Computed values

orthorhombic Ca3YS4 (space group Pmmm)
functional: r2SCAN
width of the hyperbolic region: 0.00 eV
mean imaginary part of the interband dielectric function from 800 to 2500 nm: 2.5

sudburyite (PdSb) (space group P63/mmc)
functional: r2SCAN
width of the hyperbolic region: 0.00 eV
mean imaginary part of the interband dielectric function from 800 to 2500 nm: 36